DFT results

P21/c PrCuS2(001) on P21/m V2O5(001) / r2SCAN+rVV10 with HSE06 band edges (remark: 4f levels left out) / valence offset (film less substrate): 1.95 eV / conduction offset (film less substrate): 1.18 eV
CaO(100) deposited on Zr3GeO8(001) / r2SCAN+rVV10 with HSE06 band edges / valence offset (film less substrate): 0.771 eV / conduction offset (film less substrate): 0.368 eV
As2Te3(001) deposited on monoclinic BiVO4(110) / r2SCAN+rVV10 with HSE06 band edges / valence offset (film less substrate): 2.26 eV / conduction offset (film less substrate): -0.209 eV
CaGa4O7(100) deposited on NiO(100) / r2SCAN+rVV10 with HSE06 band edges / valence offset (film less substrate): -0.75 eV / conduction offset (film less substrate): -0.89 eV
P21/c As2S3(010) on I-42d CuInSe2(110) / r2SCAN+rVV10 with HSE06 band edges / valence offset (film less substrate): -1.21 eV / conduction offset (film less substrate): 0.754 eV
LaSeF(0001) deposited on RbSmS2(0001) / r2SCAN+rVV10 with HSE06 band edges (remark: 4f levels left out) / valence offset (film less substrate): 0.84 eV / conduction offset (film less substrate): 0.19 eV
PbZrO3(001) deposited on CuAlTe2(001) / r2SCAN+rVV10 with HSE06 band edges / valence offset (film less substrate): -0.120 eV / conduction offset (film less substrate): 1.30 eV
WSe2(0001) deposited on SnTe(110), lattice match 2 / r2SCAN+rVV10 with HSE06 band edges / valence offset (film less substrate): -0.769 eV / conduction offset (film less substrate): 0.392 eV
AlP(110) deposited on Cs2PtC2(10-10) / r2SCAN+rVV10 with HSE06 band edges / valence offset (film less substrate): -1.92 eV / conduction offset (film less substrate): -1.17 eV
Cccm SrGa2Te4(010) on Pnma TaVO5(010) / r2SCAN+rVV10 with HSE06 band edges / valence offset (film less substrate): 3.50 eV / conduction offset (film less substrate): 0.85 eV
F-43m BN(110) on F-43m YNiBi(110) / r2SCAN+rVV10 with HSE06 band edges / valence offset (film less substrate): -3.06 eV / conduction offset (film less substrate): 2.52 eV
PbSe(110) deposited on TlBiS2(10-14) / r2SCAN+rVV10 with HSE06 band edges / valence offset (film less substrate): 0.07 eV